Calculated properties

| formula | space group | case | method | remark | result |
|---|---|---|---|---|---|
| Na3As-type Na₃Sb | - | electrons | r2SCAN with spin–orbit coupling | - | highest power factor over relaxation time (with a coefficient of at least 100 microvolt per K, 900 K) 7.3 ×10¹⁰ W/(m K² s) |
| pentahydroborite (CaB₂O(OH)₆·2H₂O) | - | holes | r2SCAN with spin–orbit coupling | The holes are so heavy that they may hop rather than move in bands, which the calculation assumes | highest power factor over relaxation time (300 K) 3.2 ×10¹⁰ W/(m K² s); highest power factor over relaxation time (600 K) 3.6 ×10¹⁰ W/(m K² s); highest power factor over relaxation time (900 K) 4.2 ×10¹⁰ W/(m K² s) |
| Na2Mg2FeH8 | Pbam | holes | r2SCAN with spin–orbit coupling | The holes are so heavy that they may hop rather than move in bands, which the calculation assumes | highest power factor over relaxation time (300 K) 5.2 ×10¹⁰ W/(m K² s); highest power factor over relaxation time (600 K) 6.4 ×10¹⁰ W/(m K² s); highest power factor over relaxation time (900 K) 7.8 ×10¹⁰ W/(m K² s) |
| LiSi₂B | P4₂/nmc | holes | r2SCAN with spin–orbit coupling | - | highest power factor over relaxation time (300 K) 16 ×10¹⁰ W/(m K² s); highest power factor over relaxation time (600 K) 40 ×10¹⁰ W/(m K² s); highest power factor over relaxation time (900 K) 63 ×10¹⁰ W/(m K² s) |